We ran PBEsol+DMFT on CuNiP (F-43m) and found that its maximum long-time d-shell magnetic moment in the paramagnetic phase is 0.084 μB and its maximum instantaneous local moment of a d shell is 0.996 μB.
When Cr2C (I4/mcm) is calculated with PBEsol+DMFT, the maximum long-time d-shell magnetic moment in the paramagnetic phase is 0.205 μB, the maximum instantaneous local moment of a d shell is 1.890 μB and the quasiparticle mass renormalization is 1.247.
When MgV2Br6 (C2/m) is calculated with PBEsol+DMFT (remark: not the ground state), the maximum long-time d-shell magnetic moment in the paramagnetic phase is 2.991 μB and the maximum instantaneous local moment of a d shell is 3.075 μB.
We ran PBEsol+DMFT on scandium-site zirconium in ScMnRh2 (P4/mmm) (1 in 8) and found that its maximum long-time d-shell magnetic moment in the paramagnetic phase is 3.961 μB and its maximum instantaneous local moment of a d shell is 4.064 μB.
When MnFePtAl (F-43m) is calculated with PBEsol+DMFT, the maximum long-time d-shell magnetic moment in the paramagnetic phase is 3.514 μB and the maximum instantaneous local moment of a d shell is 3.685 μB.
We ran PBEsol+DMFT on VFe2Pd6 (Fmmm) (-2% uniaxial strain along [001]) and found that its maximum long-time d-shell magnetic moment in the paramagnetic phase is 2.569 μB and its maximum instantaneous local moment of a d shell is 2.787 μB.
We ran PBEsol+DMFT on Sc3Fe2RuSi3 (Amm2) (-2.4% biaxial strain in the (001) plane) and found that its maximum long-time d-shell magnetic moment in the paramagnetic phase is 0.338 μB, its maximum instantaneous local moment of a d shell is 1.721 μB and its quasiparticle mass renormalization is 1.450.
When TaCo2Ni (P4/mmm) is calculated with PBEsol+DMFT, the maximum long-time d-shell magnetic moment in the paramagnetic phase is 0.263 μB and the maximum instantaneous local moment of a d shell is 1.432 μB.
We ran PBEsol+DMFT on TaNbCo4Mo2 (P-4m2) and found that its maximum long-time d-shell magnetic moment in the paramagnetic phase is 0.324 μB, its maximum instantaneous local moment of a d shell is 1.735 μB and its quasiparticle mass renormalization is 1.350.
We ran PBEsol+DMFT on alpha-TiAu and found that its maximum long-time d-shell magnetic moment in the paramagnetic phase is 0.122 μB, its maximum instantaneous local moment of a d shell is 1.659 μB and its quasiparticle mass renormalization is 1.155.
We ran PBEsol+DMFT on Ti3Co2Ir3 (P-62m) and found that its maximum long-time d-shell magnetic moment in the paramagnetic phase is 0.154 μB, its maximum instantaneous local moment of a d shell is 1.579 μB and its quasiparticle mass renormalization is 1.176.
We ran PBEsol+DMFT on L12 MnNi3 (Pm-3m) and found that its maximum long-time d-shell magnetic moment in the paramagnetic phase is 3.441 μB and its maximum instantaneous local moment of a d shell is 3.621 μB.
We ran PBEsol+DMFT on Cs2NaMnH6 (P-3m1) (+1.5% biaxial strain in the (0001) plane) and found that its maximum long-time d-shell magnetic moment in the paramagnetic phase is 2.251 μB and its maximum instantaneous local moment of a d shell is 2.528 μB.
When Sr2Co4CuSb3 (P-4m2) is calculated with PBEsol+DMFT, the maximum long-time d-shell magnetic moment in the paramagnetic phase is 0.800 μB, the maximum instantaneous local moment of a d shell is 1.515 μB and the quasiparticle mass renormalization is 2.070.
When Hf2ZrVZn2Ga2 (C222) is calculated with PBEsol+DMFT, the maximum long-time d-shell magnetic moment in the paramagnetic phase is 0.901 μB, the maximum instantaneous local moment of a d shell is 2.099 μB and the quasiparticle mass renormalization is 1.439.
When V3AuN (P4/mmm) (on the lattice of Mn3AuN) is calculated with PBEsol+DMFT, the maximum long-time d-shell magnetic moment in the paramagnetic phase is 0.451 μB, the maximum instantaneous local moment of a d shell is 1.918 μB and the quasiparticle mass renormalization is 1.511.